First-principles data

Within PBE0, the S-N pair (S_O–N_i) in monoclinic HfO2 (P21/c) (remark: S_O–N_i(+5) can rearrange into a lower defect; S_O–N_i(+5) may not be converged; S_O–N_i can rearrange into a lower defect; N_i can rearrange into a lower defect; a level of S_O–N_i may be missing) is found to have a complex binding energy (S_O²⁺ + N_i³⁺ -> (S_O–N_i)⁵⁺, positive means attraction) of 0.26 eV.